Compound  Functional  Remark  Average bond distance [angstrom]  Formation energy [eV atom⁻¹]
amorphous SiBSrON (22.4 at.% Si, 10.6 at.% B, 9.3 at.% Sr, 33.5 at.% O and 24.3 at.% N)  r2SCAN+rVV10  a learned potential made the glass  1.984  -2.149